Simulation summary

We ran SevenNet-0 (machine-learned potential) on Cd2Li2Ti (P4/m) and found that its volume of the unit cell (Z = 2) is 178.9 Å³.

We ran DFT (r2SCAN) on BeZnGe2As4 (C2) and found that its cell volume V is 1016 Å³, its number of atoms in the cell is 48 and its volume per atom is 21.17 Å³.

When HfO4Ti (P21) is calculated with DFT (PBEsol), the unit cell volume is 125.5 Å³, the number of atoms in the cell is 12 and the volume per atom is 10.46 Å³.

When Ga4Ru4Sr3 (I-43m) is calculated with DFT (r2SCAN), the unit cell volume (Z = 2) is 469.7 Å³ and the volume per atom is 21.35 Å³.

We ran DFT (PBEsol) on Al5As2NSb2 (R3m) and found that its volume of the conventional unit cell (hexagonal axes) is 676.1 Å³ and its number of formula units Z is 3.

When ZnIn(PO4)(SO4) (I-4m2) is calculated with DFT (r2SCAN), the cell volume V (24 atoms) is 256.8 Å³.

We ran HSE12 on AsKNa2 (Fm-3m) and found that its volume of the conventional unit cell is 395.0 Å³ and its number of formula units Z is 4.

We ran DFT (r2SCAN) on Fe5Ir (P4/mmm) and found that its cell volume is 74.13 Å³ and its number of atoms in the cell is 6.

When CuGe3V12 (Pmmm) is calculated with DFT (r2SCAN), the volume of the conventional unit cell (Z = 1) is 213.0 Å³.

When TiO2 (P3121) is calculated with PET-OMAD-S (machine-learned potential), the cell volume is 176.4 Å³ and the number of formula units Z is 3.

We ran DFT (PBEsol) on GeP2Si (Cm) and found that its cell volume V is 132.9 Å³, its number of formula units Z is 2 and its volume per atom is 16.61 Å³.

When BaSnS2 (P21/c) is calculated with r2SCAN+rVV10, the volume of the unit cell (Z = 4) is 467.5 Å³.

When Rb2TiWN4 (I-4) is calculated with WC, the unit cell volume is 293.4 Å³, the number of atoms in the cell is 16 and the volume per atom is 18.33 Å³.

When Ba3Ho2P4S16 (Pbcn) is calculated with DFT (r2SCAN), the cell volume V (100 atoms) is 2523 Å³ and the volume per atom is 25.23 Å³.

We ran PET-OMat-S (machine-learned potential) on PbSSnTe (P2/m) and found that its unit-cell volume (8 atoms) is 239.3 Å³.

We ran MACE-MPA-0 (machine-learned potential) on D022 Al3Ti and found that its unit cell volume (Z = 2) is 124.6 Å³.